Calculated properties

Task: estimate the MACE-MPA-0 (machine-learned potential) result for Ta₅Zr₂ (space group No. 139).
Answer: formation energy 0.04 eV atom⁻¹